DFT results

Compound & Space group & System & Functional & Result \\
\hline
Pd3B & P6_322 & - & r2SCAN & average DOS within approximately ±0.2 eV of the Fermi level 0.324 states/eV per atom \\
AlGaCo & P4_2/mmc & - & AM05 & average DOS within approximately ±0.2 eV of the Fermi level 0.505 states/eV per atom \\
Pt2NbLi & P4/mmm & +1% biaxial strain in the (001) plane & WC & average DOS within approximately ±0.2 eV of the Fermi level 0.610 states/eV per atom; average Fermi velocity 5.414 10⁵ m/s \\
Ti4HfN5 & I4/mmm & - & r²SCAN+SOC & average DOS within approximately ±0.2 eV of the Fermi level 0.411 states/eV per atom \\
SnCo7 & Fm-3m & on the lattice of Rh7Sn & OFR2 & average DOS within approximately ±0.2 eV of the Fermi level 0.905 states/eV per atom; spin polarization P close to the Fermi level -52.58 %; largest local spin magnetic moment μ_spin 1.880 μ_B \\
TaBAsO & P4/nmm & - & r2SCAN & average DOS within approximately ±0.2 eV of the Fermi level 0.453 states/eV per atom \\
Ti2GeSi3 & Pmm2 & - & optPBE-vdW & average DOS within approximately ±0.2 eV of the Fermi level 0.494 states/eV per atom \\
Mo2Si & I4/mcm & - & r²SCAN+SOC & average DOS within approximately ±0.2 eV of the Fermi level 0.723 states/eV per atom \\
RbLiAuBr4 & Pmmm & - & r2SCAN & average DOS within approximately ±0.2 eV of the Fermi level 0.256 states/eV per atom \\
L12 Fe3Ni & Pm-3m & (111) surface, 8.0 Å film & WC & average DOS within approximately ±0.2 eV of the Fermi level 1.325 states/eV per atom; spin polarization P close to the Fermi level -31.32 %; largest local spin magnetic moment μ_spin 2.657 μ_B \\
CuV & P2_1/m & - & HSE06 & average DOS within approximately ±0.2 eV of the Fermi level 0.560 states/eV per atom \\
Al2Cu & I4/mmm & - & r²SCAN+D3(BJ) & average DOS within approximately ±0.2 eV of the Fermi level 0.328 states/eV per atom; average Fermi velocity 11.73 10⁵ m/s \\
Hf3S2Se2Te2 & P3m1 & +5.4% shear strain between [1-100] and [0001] & r²SCAN+D3(BJ) & average DOS within approximately ±0.2 eV of the Fermi level 0.153 states/eV per atom; elastic strain energy 2.029 meV/atom; shearing stress 0.392 GPa \\
Pu & Fddd & - & MS-B86bl & average DOS within approximately ±0.2 eV of the Fermi level 2.061 states/eV per atom; average Fermi velocity 2.529 10⁵ m/s \\
Mo3Nb2Ti & Cmmm & - & PBEsol & average DOS within approximately ±0.2 eV of the Fermi level 0.894 states/eV per atom; G_VRH 75.87 GPa; Young's modulus (Voigt–Reuss–Hill average) 203.8 GPa; isotropically averaged Drude plasma energy 6.896 eV; direction-averaged ρλ 6.844 10⁻¹⁶ Ω m²; Hill-averaged Poisson ratio 0.343 \\
SnSiP2 & I-42d & - & PBEsol & average DOS within approximately ±0.2 eV of the Fermi level 0.120 states/eV per atom \\
ZnGaCu & P4/nmm & on the lattice of CuGaAl & HSE06 & average DOS within approximately ±0.2 eV of the Fermi level 0.277 states/eV per atom \\
Ga4AlN2As3 & R3m & +0.5% biaxial strain in the (0001) plane & rMS-RPBEl & average DOS within approximately ±0.2 eV of the Fermi level 0.100 states/eV per atom \\
Al4CoIr5 & P4/mmm & - & PBEsol & average DOS within approximately ±0.2 eV of the Fermi level 0.525 states/eV per atom; spin polarization P close to the Fermi level -58.71 %; largest local spin magnetic moment μ_spin 1.970 μ_B; magnetocrystalline anisotropy energy E_MCA (positive favors an easy axis) 0.301 meV/atom; Ku 3.643 MJ/m³; M_orb for the most magnetic atomic species 0.026 μ_B \\
AgSc4Mg & - & (101) slab, about 13 Å thick, with Y for the outermost Sc & HSE06 & average DOS within approximately ±0.2 eV of the Fermi level 1.052 states/eV per atom \\
Rh3Mn2Ge & Cmmm & (010) surface plane, 12.8 Å film & HSE06 & average DOS within approximately ±0.2 eV of the Fermi level 0.283 states/eV per atom; spin polarization P close to the Fermi level 11.94 %; largest local spin magnetic moment μ_spin 4.394 μ_B \\
Sn3NiRh4Sr2 & P-4m2 & - & PBEsol & average DOS within approximately ±0.2 eV of the Fermi level 0.628 states/eV per atom \\
Ag3Au2 & R-3m & - & MS-B86bl & average DOS within approximately ±0.2 eV of the Fermi level 0.270 states/eV per atom \\
PdScF6 & P-1 & - & r2SCAN & average DOS within approximately ±0.2 eV of the Fermi level 0.563 states/eV per atom \\